Computed values

Crystal, Symmetry, Case, Functional, Remark, Surface energy [J m-2]
BeCdHgS3 (11-20), P3m1, 5.8 Å film, DFT (LDA), doubtful: it includes the strain energy of another functional's geometry, 0.38